Compound	Space group	Theory	Remark	Total magnetic moment [μB per formula unit]
zinc manganese oxide Zn2Mn3O8	R-3m	r²SCAN	-	0.00
Tb2Sc2Ge2H3	I4/mmm	r²SCAN	4f moments left out	0.53
lanthanum nickel silicide La2NiSi	Amm2	r²SCAN	-	0.00
cadmium metagermanate perovskite	-	r²SCAN	-	0.00
CuFeO(AsO4)	Pnma	r2SCAN+U	-	4.0
rubidium thallium vanadium fluoride RbTl2VF6	P21/c	r2SCAN+U	-	2.0
Cr8PaTiSn7As7O48	P1	r2SCAN+U	the magnetic order is undecided	0.00
Mg-Zr-Pd compound Mg5ZrPd6	Immm	r²SCAN	-	0.00
AgCu9Be5Si5Te20	I-4	r2SCAN+rVV10	-	0.00
CaLaPrZn	I4/mmm	HISS	another spin order may be lower	2.25
olivine lithium nickel phosphate	-	GGA-PBEsol	not the ground state	2.00
Ni4BiB3O10	Cm	PBE+U	-	0.00
Na2CoRe2O8	P-1	r²SCAN	another spin order may be lower	3.02
Rb2Sn2O3	I213	r2SCAN+rVV10	-	0.00
titanium molybdenum nitride TiMo3N4	P-3m1	r²SCAN	-	0.00
gold hafnium tantalum oxide Au3HfTa3O11	R-3c	r²SCAN	-	0.00
niobium tungsten boride Nb2WB2	P4/mbm	r²SCAN	-	0.00
Fe-Pt-Pd-Ni compound Fe5PtPdNi	Amm2	r²SCAN	another spin order may be lower	16.01
rubidium thallium tin fluoride Rb2TlSn3F9	Amm2	r²SCAN	-	0.00
lanthanum indium oxide La2InO2	I4/mmm	r2SCAN+rVV10	-	0.00
Ca2Ni3Ge2	Pmma	r²SCAN	-	0.00
copper magnesium oxide Cu2Mg2O3	Pm	r²SCAN	-	0.01
silver niobium vanadium sulfide Ag2NbV2S6	P-1	r²SCAN	-	0.00
Ge3Se2S	P-3m1	r2SCAN+rVV10	-	0.00
RbCaVI2Cl4	C2	GGA-PBEsol	another spin order may be lower	2.00
strontium vanadium oxide Sr3V2O6	C2/m	PBE+U	another spin order may be lower	4.00
lithium aluminum titanium oxide LiAlTiO4	P4322	r²SCAN	-	0.00
LiBTe2	I-42d	r2SCAN+rVV10	-	0.00
BaSr2Ge4Se	I4/mcm	r2SCAN+rVV10	-	0.00
hafnium zirconium silicide Hf2ZrSi2	Pmc21	r²SCAN	-	0.00
potassium indium oxide KInO2	Fd-3m	r²SCAN	-	0.00
PtNi3	R-3m	GGA-PBEsol	-	2.33